Calculated properties

Compound & Space group & Theory & Result \\
\hline
CdGd3Mg2 & Cmmm, no. 65 & PBEsol & volume of the unit cell 317.5 Å³; number of formula units Z 2 \\
LiKO & P4/nmm, no. 129 & r²SCAN+rVV10 & unit-cell volume 76.08 Å³; number of formula units Z 2 \\